When Hg2ZnTeS2 (Cmc21) is calculated with r²SCAN+rVV10, the incompressibility is 58 GPa. When GdCd2 (P6/mmm) is calculated with r2SCAN meta-GGA, the n(Gd 5d) per atom summed over filled states is 2.7, the centroid of the occupied Gd 5d PDOS (EF = 0) is -1.65 eV, the n(Gd 4f) per atom summed over filled states is 7.0, the centroid of the occupied Gd 4f PDOS (EF = 0) is -5.75 eV, the n(Cd 4d) per atom summed over filled states is 9.9 and the centroid of the occupied Cd 4d PDOS (EF = 0) is -8.96 eV. We ran r²SCAN+rVV10 on BaCaSnSb2 (Cmc21) (at 300 kelvin) and found that its lattice thermal conductivity κL in the a direction is 0.94 W/(m·K), its lattice thermal conductivity κl in the b direction is 0.57 W/(m·K) and its phonon thermal conductivity parallel to c is 0.74 W/(m·K). We ran r2SCAN meta-GGA on VW4Mo2 (P-1) and found that its n(V 3d) per atom summed over filled states is 3.9, its centroid of the occupied V 3d PDOS (EF = 0) is -1.80 eV, its n(W 5d) per atom summed over filled states is 4.9, its centroid of the occupied W 5d PDOS (EF = 0) is -2.96 eV, its n(Mo 4d) per atom summed over filled states is 5.2 and its centroid of the occupied Mo 4d PDOS (EF = 0) is -2.87 eV. We ran r²SCAN+U on CaCuP4O12 (C2/c) and found that its dNN(P–O) is 1.47 angstrom, its dNN(Cu–O) is 1.97 angstrom and its dNN(Ca–O) is 2.24 angstrom. We ran r2SCAN meta-GGA on CsAgF3(100) (I4/mcm) (top layer F, then CsAgF, from the bulk band edges) and found that its surface ionization potential is 6.53 eV. We ran r²SCAN+rVV10 on a film of I41/a CaWO4(001) on I41/a AgTcO4(001) and found that its work of interfacial separation is 1.11 J/m², its shortest interatomic distance across the interface is 2.46 angstrom and its interface dipole is 0.0303 eV. When C11H9CdN7O4 (P-1) is calculated with r²SCAN+rVV10, the convex hull distance ΔE_hull is 406 meV atom⁻¹, the cohesive energy Ec is 4.82 eV atom⁻¹ and the D_calc is 2.11 g/cm3. We ran HSE06 hybrid DFT on Ca6NiCu5As6 (P-62m) and found that its D_calc is 4.92 g/cm3 and its ΔE vs. competing phases is 12 meV atom⁻¹. We ran r2SCAN meta-GGA on Ba4Ni (Pm-3m) and found that its ΔHf is 0.07 eV atom⁻¹. When Ti4TaMn5 (P4/mmm) is calculated with r2SCAN meta-GGA, the average atomic basin volume of titanium from Bader analysis is 10.5 Å^3, the average atomic basin volume of tantalum from Bader analysis is 14.7 Å^3 and the average atomic basin volume of manganese from Bader analysis is 16.5 Å^3. When BaMo6Te8 (R-3) is calculated with r²SCAN+rVV10, the ħω_p is 1.13 eV, the root mean square (RMS) electron velocity on the Fermi surface is 1.75 ×10⁵ m/s, the electrical resistivity times electron MFP is 77.3 ×10⁻¹⁶ Ω m², the lowest Drude plasma frequency is 0.87 eV, the ωp,max is 1.24 eV and the ρλ along the most favorable axis is 66.6 ×10⁻¹⁶ Ω m².